Calculated properties

When the interface between La(001) and Sr-terminated SrHfO3(010) is calculated with r²SCAN+rVV10 (remark: this method failed a lab check: a work of adhesion's change between two substrates), the work of separation is 1.31 J/m², the work of adhesion (at most twice the metal's surface energy) is 1.31 J/m² and the contact angle is 56 degrees.

We ran r²SCAN+rVV10 on Fm-3m Co2MnSi(111) on top of P63/mmc Ti2AlN(0001) and found that its work of separation is 4.88 J/m², its shortest distance across is 2.11 Å and its contact potential is -0.96 eV.